{"formula": "Nb8Cr", "sg": "I4/mmm", "xc": "PBEsol+DMFT", "electronic specific heat coefficient [mJ/(mol K²)]": 34.119}